r²SCAN run on TlSr₂TaO₆ (P2₁/c) finished: CBM effective mass = 0.47 m0
r²SCAN run on Mg₂GaGe (Amm2) finished: unscreened Drude plasma energy = 4.77 eV, lowest unscreened intraband plasma energy over electric-field directions = 3.90 eV, lowest plasmon energy ħω_pl = 13.99 eV, percentage of solar radiation absorbed by an opaque slab = 47 %, daylight transmittance of a 10 nm film = 15 %, width of the energy range where the principal components of Re ε differ in sign = 0.46 eV
r²SCAN run on Y₂Ru₂Zn₁₅ (R-3m) finished: σ_abs/V for a small spherical nanoparticle in water at λ = 400–700 nm = 16 μm²/μm³, σ_abs/V for a small spherical nanoparticle in water at λ = 700–1350 nm = 3.7 μm²/μm³
r²SCAN run on Fe2VGa (Fm-3m) finished: magnetization M = 0.00 μB per atom
r²SCAN run on hexagonal zinc selenide finished: DOS effective mass md* of the conduction band = 0.13 m0, conduction band effective density of states Nc at 300 K = 1.2e+18 cm⁻³, E_CB2 − E_CB1 = 0.85 eV, hole effective mass mh* = 0.96 m0, m*_DOS,h = 1.5 m0, valence-band effective DOS at 300 K = 4.7e+19 cm⁻³; vs experiment: ZnSe (F-43m): hole mass 0.6 m_e (density-of-states)
B3LYP run on SnAu₂Br₈ (P-1) finished: calculated energy gap = 0.82 eV
r²SCAN run on BYNO (I4/m) finished: crystal density = 6.08 g/cm³, decomposition energy (negative if stable) = -69 meV/atom, cohesive energy per atom = 6.56 eV/atom; vs experiment: Ba2YNbO6 (Fm-3m): density 6.11 g/cm³
r²SCAN+rVV10 run on non-crystalline Al₂O₃-SiO₂ (46 mol% Al₂O₃, balance SiO₂) (remark: a learned potential made the glass) finished: mass per unit volume = 2.808 g/cm³, Young's modulus (Y) = 107.370 GPa, mean coordination of the cations = 4.281, mean bond length ⟨d⟩ = 1.740 Å, formation energy per atom = -3.089 eV/atom
r²SCAN run on scheelite-type yttrium arsenate, at T = 300 K finished: κL along a = 13 W m⁻¹ K⁻¹, κ_lat (b axis) = 13 W m⁻¹ K⁻¹, κL,c = 8.9 W m⁻¹ K⁻¹
r²SCAN + SOC run on KMg4Mn6O15 (Im-3m) finished: orbital magnetic moment of manganese with spins along the a axis = -0.013 μB
r²SCAN run on cesium pentafluorotellurate(IV) (Pnma) finished: volume per atom = 20.0 Å^3/atom
r²SCAN+rVV10 with HSE06 band edges run on C2/c Y2MoO6(100) on R-3m CdCN2(01-12) finished: hole barrier from Y₂MoO₆ into CdCN₂ = -0.33 eV, electron barrier from CdCN₂ into Y₂MoO₆ = -0.59 eV
r²SCAN run on byströmite (magnesium antimonate), Sb 3d core level, reference: antimony, in space group 166 finished: core-electron binding energy (CEBE) measured from the VB top = 528.83 eV, XPS chemical shift = 0.63 eV, core-level binding energy shift due to initial-state effects = -1.18 eV, core-level shift due to final-state effects = 1.81 eV
r²SCAN run on CaMg₃Ga₂ (Immm) finished: width of the energy range where the principal components of Re ε differ in sign = 0.00 eV, average imaginary part of the interband relative permittivity (800–2500 nm) = 24
r²SCAN+rVV10 run on non-crystalline SiO₂-CaO-ZrO₂ (27 mol% CaO and 18 mol% ZrO₂, balance SiO₂) (remark: a learned potential made the glass) finished: mass per unit volume = 3.158 g/cm³, Young's modulus (Y) = 80.184 GPa, mean coordination of the cations = 4.973, mean bond length ⟨d⟩ = 1.999 Å, formation energy per atom = -3.222 eV/atom
r²SCAN run on CaSb₃O(PO₄)₃ (P2₁/m) finished: DOS effective mass md* of the conduction band = 1.5 m0, conduction band effective density of states Nc at 300 K = 4.4e+19 cm⁻³, E_CB2 − E_CB1 = 0.36 eV, hole effective mass mh* = 3.8 m0, m*_DOS,h = 7.4 m0, valence-band effective DOS at 300 K = 5e+20 cm⁻³